Simulation summary

Within DFT-r2SCAN, Sr₂MnZnO₂Te₂ (Cm) is found to have a unit cell volume (Z = 2) of 380.7 Å³ and a volume per atom of 23.80 Å³.

Pb₂SSe (R3̄m) was studied in DFT-PBEsol, where its unit cell volume (hexagonal axes) equals 323.3 Å³ and its number of atoms in the cell equals 12.

Within DFT-r2SCAN, LuMoO₄Cl (P1̄) is found to have a unit cell volume of 234.2 Å³ and a number of atoms in the cell of 14.

Within DFT-r2SCAN, Ca₃Pt₇Si₂ (R3̄m) is found to have a unit cell volume (hexagonal axes, 36 atoms) of 647.3 Å³.

Within PBE+D3, SnSe₂ (Ibam) is found to have a unit cell volume (Z = 4) of 398.2 Å³ and a volume per atom of 33.18 Å³.

Within PW91, Ba3ZrTi2O9 (Cmm2) is found to have a unit cell volume of 419.8 Å³ and a number of atoms in the cell of 30.

h-TiAl₂ was studied in DFT-PBE, where its unit cell volume (12 atoms) equals 192.1 Å³ and its volume per atom equals 16.01 Å³.

CsNa₂LaI₆ (R3) was studied in SCAN+rVV10, where its unit cell volume (hexagonal axes) equals 1314 Å³, its number of formula units Z equals 3 and its volume per atom equals 43.81 Å³.

Within r2SCAN+rVV10, NbRuS₄ (Pc) is found to have a unit cell volume of 1218 Å³, a number of atoms in the cell of 72 and a volume per atom of 16.92 Å³.

Within DFT-r2SCAN, Hf₃Au₂C₂ (R3̄m) is found to have a unit cell volume (hexagonal axes, 21 atoms) of 329.1 Å³ and a volume per atom of 15.67 Å³.

ZrNb₂N₃ (P3̄m1) was studied in DFT-r2SCAN, where its unit cell volume equals 66.84 Å³, its number of formula units Z equals 1 and its volume per atom equals 11.14 Å³.

Within DFT-PBE, monoclinic ZrO2 (P21/c) is found to have a unit cell volume (12 atoms) of 143.1 Å³.

Mg₂Zn₂S₃Se (Pm) was studied in DFT-PBEsol, where its unit cell volume equals 173.3 Å³ and its number of formula units Z equals 1.

Within DFT-r2SCAN, ThCr2Si2-type LaPd₂As₂ is found to have a unit cell volume of 195.9 Å³, a number of formula units Z of 2 and a volume per atom of 19.59 Å³.

Within DFT-r2SCAN, KNaRb₂Se₂ (P4mm) is found to have a unit cell volume of 217.6 Å³ and a number of formula units Z of 1.

NbZr2O6 (P-3m1) was studied in rSCAN, where its unit cell volume equals 96.35 Å³, its number of formula units Z equals 1 and its volume per atom equals 10.71 Å³.

Within DFT-HSE06, ZrPdGeSi (Pmn2₁) is found to have a unit cell volume (Z = 2) of 131.7 Å³.

CoNb2O6 (Pbcn) was studied in r2SCAN+U, where its unit cell volume equals 410.4 Å³ and its number of formula units Z equals 4.

Sr (Im-3m) was studied in DFT-r2SCAN, where its unit cell volume equals 111.2 Å³ and its number of atoms in the cell equals 2.

CeV₂O₇ (Pa3̄) was studied in r2SCAN+U, where its unit cell volume (40 atoms) equals 796.4 Å³ and its volume per atom equals 19.91 Å³.

Sb₃N₅ (Cmcm) was studied in DFT-PBEsol, where its unit cell volume (32 atoms) equals 439.9 Å³.

Within r2SCAN+rVV10, K₅ThP₃ (C2/m) is found to have a unit cell volume (Z = 4) of 1257 Å³ and a volume per atom of 34.92 Å³.

Within r2SCAN+rVV10, TiTeSe (P2₁/m) is found to have a unit cell volume (Z = 2) of 151.7 Å³.

U₂CP (P6₃/mmc) was studied in DFT-r2SCAN, where its unit cell volume equals 155.9 Å³ and its number of formula units Z equals 2.